r²SCAN run on CoNiAl2 [P4/mmm], (100) surface, ending in half a plane of Al over CoNi finished: outward shift δz of outer Al atoms with respect to mid-slab = -0.16 Å
r²SCAN run on Ti₅TlSe₈ [C2/m], (100) facet, Se termination above Ti finished: outward shift δz of outer Se atoms with respect to mid-slab = 0.11 Å